Calculated properties

Crystal & Space group & Theory & States at the Fermi level [per eV per atom] \\
\hline
PtSnS3 & Pnma & r2SCAN+rVV10 & 0.065 \\